{"formula": "WMoN", "sg": "C2/m", "xc": "r²SCAN", "λ_ep": 0.649, "conduction-electron mean free path at room temperature [nm]": 3.385}